With r²SCAN+rVV10 with independent particles and HSE06's gap, where absorption reaches 1 per μm, we obtain for Ca2P2Se6 (P21/c) (remark: by direct transitions alone, 0.16 eV above the indirect gap) a photon energy at α = 1 × 10⁴ cm⁻¹ of 3.30 eV.